First-principles data

Within rVV10, Zr4P2Se3S (Pm) (-2.25% uniaxial strain along [100]) is found to have a lowest zone-center optical phonon frequency (negative if imaginary) of 85.73 cm^-1. Within HSE06 hybrid DFT, GaZrBr7 (Pc) is found to have a computed bandgap of 4.06 eV. SrSiO3 (P-1) was studied in r2SCAN meta-GGA, where its ω_LO,max equals 1085 cm^-1. Within DFT (PBEsol), InGaAl2N3As (Pm) is found to have an E_f of -0.38 eV/atom. alpha-PbO2-type MnF2 (T/K = 300) was studied in r2SCAN+U, where its median mean free path (MFP) of heat-conducting phonons equals 11 nm, its median v_g (heat carriers) equals 2.3 km/s and its median lifetime of the phonons responsible for heat conduction equals 4.5 ps. Si8C6O7 (P-31m) was studied in r2SCAN meta-GGA, where its D_calc equals 2.63 g/cc, its ΔE vs. competing phases equals 230 meV atom⁻¹ and its cohesive energy per atom equals 6.29 eV/atom. A random alloy of BaMo0.5Sn0.5(PO4)2 (P-1) was studied in r2SCAN+U, where its ΔE_mix equals 0.4 meV atom⁻¹, its regular-solution interaction parameter equals 0.017 eV per shared site, its D_calc equals 4.23 g/cc and its V/V_Vegard − 1 equals 0.0 %. Within r2SCAN+rVV10, P42/mnm CrO2(100) on Ia-3 Y2O3(110) is found to have a shortest interatomic distance across the interface of 1.77 Å and an interface dipole of 2.58 eV.